According to DFT-PBEsol, elemental sulfur (space group No. 154) has a cell volume of 74.49 Å³ and a number of atoms in the cell of 3.
According to r2SCAN+U, Rb2Mn2O3(SeO3)2 (space group R3m) has a cell volume (hexagonal axes) of 662.0 Å³ and a number of atoms in the cell of 45.
According to r2SCAN+rVV10, CuCd16Sn15As24P8 (space group P1) has a cell volume (Z = 1) of 1722 Å³ and a volume per atom of 26.90 Å³.
According to DFT (r2SCAN), Ac2Cu2O5 (actinium copper oxide) (space group No. 47) has a cell volume of 122.0 Å³ and a number of formula units Z of 1.
At the HSE06+D3 level, C7H5AtO2 (space group No. 4) shows a cell volume (30 atoms) of 369.5 Å³ and a volume per atom of 12.32 Å³.
At the optB86b-vdW level, HfTaSi4 (space group F222) shows a cell volume (24 atoms) of 366.6 Å³.
According to DFT-PBEsol, Ti3NbCN3 (space group Cm) has a cell volume (Z = 2) of 156.2 Å³ and a volume per atom of 9.761 Å³.
At the DFT-PBEsol level, PtCd (space group P4/mmm) shows a cell volume (Z = 1) of 33.26 Å³.
At the r2SCAN+rVV10 level, MnRu2Se5 (space group P21) shows a cell volume of 1511 Å³, a number of atoms in the cell of 80 and a volume per atom of 18.89 Å³.
At the r2SCAN-L level, the Au-Al compound Au2Al3 (space group No. 164) shows a cell volume of 89.54 Å³, a number of formula units Z of 1 and a volume per atom of 17.91 Å³.
At the optB88-vdW level, ZrRhPtPd (space group Pmmm) shows a cell volume (4 atoms) of 64.49 Å³.
At the AM05 level, elemental bismuth-I shows a cell volume (hexagonal axes, 6 atoms) of 209.0 Å³.